MoNaO8PuSe (#82) / r2SCAN shifted to the HSE06 gap / n(0) 1.96 / high-frequency dielectric constant 3.83 / 589 nm refractive index 2.01 / long-wavelength birefringence 0.033 / Δn(589 nm) 0.047 / direct optical absorption onset E_onset at 1 μm⁻¹ 2.92 eV
As3BrO6Pb2 (#11) / r2SCAN shifted to the HSE06 gap / n(0) 2.04 / high-frequency dielectric constant 4.17 / 589 nm refractive index 2.10 / long-wavelength birefringence 0.060 / Δn(589 nm) 0.066 / Abbe coefficient 24